Compound; Symmetry; Case; Theory; Result
orthorhombic La5CoZn2; Pbam, No. 55; -; r²SCAN; "reflectance (450 nm) 58 %; reflectance (550 nm) 60 %; reflectance (633 nm) 59 %; reflectance (650 nm) 60 %"
hexagonal BaCuP; P63/mmc, No. 194; p-type transport; HSE06 + SOC; "Seebeck coefficient at 300 K (doping 1e+18 per cm³) 16 μV/K; Seebeck coefficient at 300 K (doping 1e+19 per cm³) 71 μV/K; Seebeck coefficient at 300 K (doping 1e+20 per cm³) 72 μV/K; Seebeck coefficient at 300 K (doping 1e+21 per cm³) 21 μV/K"